First-principles data

* S1 Se4 Sn5 (R-3m): DFT (PBE) cell volume V (hexagonal axes) 827.7 Å³, number of formula units Z 3
* As1 Ga1 Ni1 (P4/nmm): DFT (r2SCAN) volume of the unit cell 90.77 Å³, number of formula units Z 2, volume per atom 15.13 Å³
* Ba2InBi3 (Pnma): r2SCAN+rVV10 unit cell volume (Z = 4) 884.4 Å³, volume per atom 36.85 Å³
* Bi1 In1 Mg2 (P4/mmm): DFT (PBEsol) unit cell volume 98.15 Å³, number of formula units Z 1, volume per atom 24.54 Å³